- rhombohedral AgCa2Zn16 (space group R3m, No. 160): r2SCAN ε_1 at 633 nm -11, imaginary part of the dielectric function at 633 nm 24
- NaTlO (space group P63mc): r2SCAN ΔE_f -1.06 eV/atom